Task: estimate the DFT (PBEsol) result for FeNiCu$_2$ (I$\bar{4}$m2).
Answer: orbital part of the moment on the most strongly magnetic element 0.071 μ_B, shear modulus (VRH average) 72.36 GPa, VRH-averaged elastic modulus E 192.5 GPa, single-crystal elastic constant C11 237.2 GPa, single-crystal elastic constant C12 165.3 GPa and single-crystal elastic constant C13 162.2 GPa

Q: What does WC give for L12 PtNi$_3$ (+2% biaxial strain in the (111) plane)?
A: The orbital part of the moment on the most strongly magnetic element is 0.023 μ_B.

Q: What does DFT (LDA) give for MnFeRhGe (F-43m)?
A: The orbital part of the moment on the most strongly magnetic element is 0.038 μ_B.

Q: What does DFT (PBEsol) give for VMn$_2$Si (P4/mmm)?
A: The orbital part of the moment on the most strongly magnetic element is 0.011 μ_B.